K3Na2LiTeO6 (space group Cc)
functional: r²SCAN
VB1–VB2 splitting: 0.00 eV

Na2PH (space group Cmcm)
functional: r²SCAN
VB1–VB2 splitting: 0.00 eV

K2HgPo (space group Fm-3m)
functional: r2SCAN+rVV10
VB1–VB2 splitting: 0.42 eV

Rb3Au3As2 (space group R-3m)
functional: r2SCAN+rVV10
VB1–VB2 splitting: 0.15 eV